Computed values

[r²SCAN] ZnAl2SiN4 (Pnma): cell volume V (32 atoms) = 336.0 Å³
[r²SCAN] Nb3Mo4N5 (P-6m2): cell volume = 137.4 Å³, number of atoms in the cell = 12
[r²SCAN] ScInS2 (P-3m1): conventional cell volume (4 atoms) = 92.31 Å³
[GGA-PBEsol] Cu5AgAl9 (C2): volume of the conventional unit cell (Z = 2) = 427.1 Å³, volume per atom = 14.24 Å³
[DFT-LDA] AlBN2 (P3m1): unit cell volume = 61.01 Å³, number of atoms in the cell = 8
[r²SCAN] BaSrAlVO6 (F-43m): conventional cell volume = 457.2 Å³, number of formula units Z = 4
[r2SCAN+U] Cs2V4O9 (I-42d): conventional cell volume (60 atoms) = 1004 Å³, volume per atom = 16.73 Å³
[GGA-PBEsol] NdRh2Pt3 (Cmmm): unit cell volume (Z = 2) = 208.6 Å³, volume per atom = 17.38 Å³
[CHGNet 0.3.0 (machine-learned potential)] Ga2AlP3 (I-4m2): volume of the unit cell (12 atoms) = 250.6 Å³
[r²SCAN] BaSr2BiO6 (P2_1/c): unit cell volume = 341.6 Å³, number of formula units Z = 2
[PET-MAD-S 1.6+D3(BJ) (machine-learned potential)] Cd4S2SeTe (Pmm2): unit-cell volume = 223.9 Å³, number of formula units Z = 1
[r²SCAN] AlIrO3 (Pc): cell volume = 780.0 Å³, number of atoms in the cell = 80
[r2SCAN+rVV10] copper aluminium disulphide (P3m1): unit cell volume (4 atoms) = 65.04 Å³
[PBE+U] Sr2In3MnO8 (P2_1): unit cell volume (28 atoms) = 430.1 Å³
[r²SCAN] HfFeRhAl (F-43m): unit cell volume (16 atoms) = 228.5 Å³, volume per atom = 14.28 Å³
[GGA-PBEsol] Ga2AlAs2P (Imm2): volume of the unit cell = 262.8 Å³, number of formula units Z = 2
[CHGNet 0.3.0 (machine-learned potential)] zirconium(IV) silicate (I-4m2): unit cell volume (12 atoms) = 141.0 Å³
[MACE-MPA-0 (machine-learned potential)] MoSi2-type Au2Al (I4/mmm): cell volume (6 atoms) = 101.6 Å³
[PET-OMAD-S (machine-learned potential)] Mg3ZnZr4Bi4 (I4mm): unit cell volume = 570.2 Å³, number of formula units Z = 2
[r2SCAN+rVV10] Tl3USb2Se6 (C2/m): unit cell volume (24 atoms) = 696.7 Å³, volume per atom = 29.03 Å³
[HSE] BaZn4La (F-43m): unit cell volume (Z = 4) = 565.6 Å³, volume per atom = 23.57 Å³
[GGA-PBEsol] CoPt3Cu3 (R3m): cell volume V (hexagonal axes) = 275.2 Å³, number of atoms in the cell = 21
[r2SCAN+rVV10] Zn2NiRe2TeO14 (P-31c): cell volume V (40 atoms) = 501.2 Å³
[PET-OMAD-S (machine-learned potential)] ordered Mg0.75Hg0.25Te (P-43m): conventional cell volume = 269.0 Å³, number of atoms in the cell = 8
[r²SCAN] MnNi3P2 (Pn-3m): volume of the conventional unit cell (Z = 2) = 146.3 Å³, volume per atom = 12.19 Å³
[GGA-PBEsol] Nb2CrFe (Fm-3m): volume of the conventional unit cell (Z = 4) = 224.0 Å³
[PET-MAD-S 1.6 (machine-learned potential)] Au4Zn3Cd (R-3m): conventional cell volume (hexagonal axes) = 405.4 Å³, number of formula units Z = 3
[r2SCAN+D3(BJ)] ZrPtSSe3 (P3m1): unit cell volume (Z = 1) = 137.3 Å³, volume per atom = 22.89 Å³
[PET-OMat-S (machine-learned potential)] InGaB4As6 (Cm): cell volume V = 418.7 Å³, number of formula units Z = 2
[GGA-PBEsol] antifluorite dimagnesium germanide (Fm-3m): volume of the conventional unit cell = 257.1 Å³, number of formula units Z = 4
[r²SCAN] CaLa2ZrSe6 (C2/m): conventional cell volume = 1064 Å³, number of atoms in the cell = 40
[DFT-LDA] TiRhSi (Pnma): volume of the unit cell = 166.4 Å³, number of atoms in the cell = 12